Simulation summary

[PBEsol, harmonic] trigonal CsHf2N3 (space group P-3m1, trigonal): PBEsol first phonon gap edge ratio (upper/lower, 1 if gapless) = 1, PBEsol zero-point energy = 56.8 meV per atom, vibrational entropy at 298 K (PBEsol) = 148.2 J/(mol K), harmonic lattice specific heat at 298 K computed with the PBEsol functional = 120.6 J/(mol K)
[PBEsol, harmonic] K2NiH6 (space group Fm-3m): PBEsol first phonon gap edge ratio (upper/lower, 1 if gapless) = 1.99, PBEsol zero-point energy = 137.7 meV per atom, vibrational entropy at 298 K (PBEsol) = 149.4 J/(mol K), harmonic lattice specific heat at 298 K computed with the PBEsol functional = 119.7 J/(mol K)
[PBEsol, harmonic] K3NaO2 (space group Ibam), element: Na: PBEsol first phonon gap edge ratio (upper/lower, 1 if gapless) = 1, PBEsol zero-point energy = 32.2 meV per atom, vibrational entropy at 298 K (PBEsol) = 198.0 J/(mol K), normalized first moment of the Na partial phonon DOS (PBEsol) = 158 1/cm, PBEsol ⟨F⟩ of Na = 39 N/m, one-dimensional root mean square displacement of sodium atoms at 0 K (PBEsol) = 0.0761 Å
[PBEsol, harmonic] rhombohedral Sr2AlSbO6 (space group R-3, rhombohedral), element: Sb: PBEsol first phonon gap edge ratio (upper/lower, 1 if gapless) = 1.04, PBEsol zero-point energy = 62.4 meV per atom, vibrational entropy at 298 K (PBEsol) = 207 J/(mol K), normalized first moment of the Sb partial phonon DOS (PBEsol) = 252 1/cm, PBEsol ⟨F⟩ of Sb = 605 N/m